Computed values

r2SCAN gives Cu<sub>3</sub>Al alloyed with Ag at 9 of 18 Cu positions and Zn at 3 of 6 Al positions (remark: it fails the test of stability) a volume change on formation from the elements of -1.61 %, a formation energy (E<sub>form</sub>) of -0.0393 eV/atom and a formation energy relative to competing phases of 0.081 eV/atom.